crystal & space group & system & method & mean width of the phonons, as a share of their frequency, at 300 K by the Boltzmann equation in a learned potential [%] \\
\hline
Cs₂HgSnSe₂S₂ & C2/c, monoclinic & temperature: 300 & Boltzmann equation in PET-MAD, on a structure that the potential relaxed and DFT didn't & 11.94 \\